First-principles data

Compound; Space group; experiment; Method; Result
beta-calcium nitride; -; Ca3N2 (Ia-3): density 2.63 g/cm³ (288 to 298 K); r²SCAN; "D_calc 2.72 g/cm³; energy above the convex hull of competing phases 17 meV/atom; E_coh 4.10 eV atom⁻¹"
tetragonal lithium hydroxide (LiOH); P4/nmm; density 1.46 g/cm³ (tetragonal, 298 K), cohesive energy 1111.1 kJ/mol (298 K); r²SCAN+rVV10; "D_calc 1.55 g/cm³; energy above the convex hull of competing phases 9 meV/atom; E_coh 3.92 eV atom⁻¹"
cubic Br7CrCu4; F-43m; -; r²SCAN+U; "D_calc 4.36 g/cm³; energy above the convex hull of competing phases 70 meV/atom; density of states at the Fermi energy 0.31 per eV per atom"
orthorhombic CuNd2RbS4; Cmcm; -; r²SCAN; "D_calc 4.64 g/cm³; energy above the convex hull of competing phases -23 meV/atom"
gillardite (Cl2Cu3H6NiO6); -; -; r²SCAN; "D_calc 3.76 g/cm³; energy above the convex hull of competing phases -14 meV/atom; E_coh 3.75 eV atom⁻¹"
rhombohedral F12Li2Ni3; R-3; -; r²SCAN; "D_calc 4.13 g/cm³; energy above the convex hull of competing phases 28 meV/atom; E_coh 3.81 eV atom⁻¹"
hexagonal B3BiS6; P-6c2; -; r²SCAN+rVV10; "D_calc 2.99 g/cm³; energy above the convex hull of competing phases 36 meV/atom; E_coh 4.43 eV atom⁻¹"
zinc blende cadmium selenide; -; "density 5.74 g/cm³ (zincblende, 300 K); CdSe (P63mc): cohesive energy 484 kJ/mol, or 2.51 eV per atom (heats of formation)"; r²SCAN; "D_calc 5.51 g/cm³; E_coh 2.56 eV atom⁻¹"
monoclinic Sb2Se2Te; Cm; -; rev-vdW-DF2; "D_calc 5.98 g/cm³; energy above the convex hull of competing phases 17 meV/atom"
hexagonal delafossite CuO2Y; -; -; r²SCAN+rVV10; "D_calc 5.05 g/cm³; energy above the convex hull of competing phases 35 meV/atom; E_coh 6.16 eV atom⁻¹"
tetragonal Ba2Mg; I4/mmm; -; r²SCAN; "D_calc 3.27 g/cm³; E_coh 1.97 eV atom⁻¹"
tetragonal Mn2N2Ra; I4/mmm; -; r²SCAN; "D_calc 7.92 g/cm³; energy above the convex hull of competing phases 22 meV/atom; E_coh 4.08 eV atom⁻¹"
hexagonal CuKTe; P63/mmc; -; PBE; "D_calc 4.29 g/cm³; E_coh 2.87 eV atom⁻¹"
cubic Fe7Sn; Im-3m; -; r²SCAN; "D_calc 8.26 g/cm³; energy above the convex hull of competing phases 73 meV/atom; E_coh 4.42 eV atom⁻¹; density of states at the Fermi energy 0.47 per eV per atom"
orthorhombic EuGaPd2; Cmcm; -; r²SCAN; "D_calc 9.24 g/cm³; energy above the convex hull of competing phases 67 meV/atom; E_coh 4.05 eV atom⁻¹; density of states at the Fermi energy 0.64 per eV per atom"
tetragonal BaLaPS; P4/nmm; -; r²SCAN+rVV10; "D_calc 4.70 g/cm³; energy above the convex hull of competing phases 51 meV/atom; E_coh 5.35 eV atom⁻¹"
tetragonal AgAl2NaS4; I-4; -; r²SCAN; "D_calc 2.96 g/cm³; E_coh 4.03 eV atom⁻¹"
Fe5Ge2Te2; P-3m1; -; r²SCAN; "D_calc 7.10 g/cm³; energy above the convex hull of competing phases 60 meV/atom; E_coh 3.99 eV atom⁻¹; density of states at the Fermi energy 0.40 per eV per atom"
BaPd3Ge2; P6/mmm; -; r²SCAN; "D_calc 8.40 g/cm³; energy above the convex hull of competing phases 74 meV/atom; E_coh 4.30 eV atom⁻¹; density of states at the Fermi energy 0.67 per eV per atom"
trigonal Bi3GaMgTe; P-3m1; -; rev-vdW-DF2; "D_calc 7.07 g/cm³; energy above the convex hull of competing phases 105 meV/atom; density of states at the Fermi energy 0.14 per eV per atom"
orthorhombic PSU; Imma; -; r²SCAN; "D_calc 8.22 g/cm³; energy above the convex hull of competing phases -88 meV/atom; E_coh 5.43 eV atom⁻¹; density of states at the Fermi energy 0.51 per eV per atom"
cubic iron oxyfluoride (FeOF); P213; FeOF (rutile, P42/mnm): density 4.53 g/cm³ (directly observed density); r²SCAN+U; D_calc 4.95 g/cm³
tetragonal B2Nb4SiTa; I4/mcm; -; r²SCAN; "D_calc 8.83 g/cm³; energy above the convex hull of competing phases 1 meV/atom; E_coh 7.07 eV atom⁻¹; density of states at the Fermi energy 0.39 per eV per atom"
trigonal Cu2I4Mg; P-3m1; -; r²SCAN+rVV10; "D_calc 5.28 g/cm³; energy above the convex hull of competing phases 9 meV/atom; E_coh 2.90 eV atom⁻¹"